tetragonal TiSiC2 (P-4m2), uniaxial [001] strain of +1% by DFT (PBEsol) -> lowest ω_opt(Γ) (< 0 if imaginary) 133.7 cm^-1